Calculated properties

compound & space group & system & theory & result \\
\hline
NaSi & C2/c & H interstitial defect & r²SCAN, against HSE06's band edges & defect's deepest level, from the nearer band edge 0.66 eV; defect's donor level, below the conduction-band bottom 0.66 eV; interstitial hydrogen's acceptor level above the valence-band top 1.02 eV \\
MgAlH5 & C2221 & Li atom occupying a Mg lattice site & r²SCAN, against HSE06's band edges & defect's deepest level, from the nearer band edge 2.05 eV; defect's donor level, below the conduction-band bottom 2.34 eV; dopant acceptor level above the valence-band top 2.05 eV \\